DFT results

body-centered cubic Na
functional: MS2
isotropic Poisson's ratio: 0.320
expt.: Poisson's ratio = 0.34 (bcc, 298 K)